Task: estimate the r2SCAN with HSE06 band edges result for F substituting for Se (F_Se) in Ag2B2SeS3 [C2].
Answer: unpaired electrons (charge +1) 0.00, unpaired electrons (charge 0) 1 and unpaired electrons (charge -1) 0.00

Task: estimate the DFT-r2SCAN result for ScZrRuPd [F-43m].
Answer: volume 17 Å³ per atom

Task: estimate the HSE06 with spin–orbit coupling result for p-type carriers in ScAuGe [P63mc].
Answer: Seebeck coefficient at 600 K (doping 1e+18 per cm³) -1 μV/K, Seebeck coefficient at 600 K (doping 1e+19 per cm³) 0 μV/K and Seebeck coefficient at 600 K (doping 1e+20 per cm³) 10 μV/K

Q: What does r2SCAN with HSE06 band edges give for F substituting for Se (F_Se) in Cu2CdGeSe2S2 [C2]?
A: The transition level above valence band (+1/-1) is 0.92 eV and the transition level below conduction band (+1/-1) is 0.28 eV.